Simulation summary

| Crystal | Space group | Functional | Remark | Result |
|---|---|---|---|---|
| B2 ScRh | Pm-3m | LDA | - | cell volume (Z = 1) 31.48 Å³; volume per atom 15.74 Å³ |
| FePtNi | P3m1, #156 | LDA | - | unit cell volume (Z = 1) 36.72 Å³ |
| LiSc7B8O4 | P-3m1, #164 | r²SCAN | - | volume of the conventional unit cell 206.0 Å³; number of atoms in the cell 20 |
| SeO2 | P42/mbc | r²SCAN | - | unit cell volume (Z = 8) 364.1 Å³ |
| PuIn3 | Pm-3m | MACE-MPA-0 (machine-learned potential) | - | unit cell volume (4 atoms) 101.5 Å³; volume per atom 25.38 Å³ |
| GdPtIn4 | Pmma, #51 | PBE+U | - | unit cell volume 288.0 Å³; number of atoms in the cell 12 |
| PdGa | Pm-3m, #221 | GGA-PBEsol | - | cell volume 28.75 Å³; number of atoms in the cell 2 |
| Rb2SnF2Cl4 | C2/m, #12 | GGA-PBEsol | - | volume of the conventional unit cell (18 atoms) 477.9 Å³ |
| ZnCdSeS | Pm, #6 | PET-OMat-S (machine-learned potential) | - | unit cell volume 198.1 Å³; number of formula units Z 2 |
| Cd4Al6O12Te | I-43m, #217 | r²SCAN | - | volume of the conventional unit cell (Z = 2) 723.6 Å³ |
| TaNbV | Fmm2, #42 | r²SCAN | - | unit cell volume (Z = 4) 201.2 Å³ |
| Ca2MnSbO6 | C2/m, #12 | PET-OMat-S+D3(BJ) (machine-learned potential) | not the ground state | unit cell volume (20 atoms) 241.0 Å³; volume per atom 12.05 Å³ |
| rock-salt mercury(II) telluride | - | GGA-PBE | - | conventional cell volume 231.4 Å³; number of atoms in the cell 8 |
| SrCa2Si6 | C2/m, #12 | r²SCAN | - | unit cell volume (18 atoms) 398.2 Å³ |
| Sc2TiO3 | P-3m1, #164 | GGA-PBEsol | - | unit cell volume (6 atoms) 61.95 Å³ |
| Ti3Nb2Cr2 | C2/m | HSE06 | - | unit cell volume 216.8 Å³; number of formula units Z 2; volume per atom 15.49 Å³ |
| La4N2Se3 | C2/c | r2SCAN+rVV10 | - | conventional cell volume (36 atoms) 906.8 Å³ |
| As2OSeS | P1, #1 | AM05 | doubtful: the cells may differ in a second way, such as a distortion that only some of them made, so their differences needn't come from the stated change | unit cell volume (Z = 2) 220.8 Å³ |
| Ca2PtFeN | P4/mmm, #123 | HSE06 | - | volume of the unit cell 91.78 Å³; number of atoms in the cell 5 |
| rhombohedral LaAlO3 | R-3c | GGA-PBEsol | - | volume of the conventional unit cell (hexagonal axes) 323.7 Å³; number of formula units Z 6 |
| SnHgS2 | P-3m1 | TM | - | volume of the conventional unit cell 99.40 Å³; number of formula units Z 1 |
| Cd3ZnHgSeTe4 | C222, #21 | GGA-PBE | - | volume of the unit cell 1344 Å³; number of formula units Z 4 |
| ScNiGe | Pnma, #62 | r²SCAN | - | unit cell volume 184.8 Å³; number of formula units Z 4 |
| stishovite (SiO2) | P42/mnm | GGA-PBEsol | - | conventional cell volume 46.87 Å³; number of atoms in the cell 6 |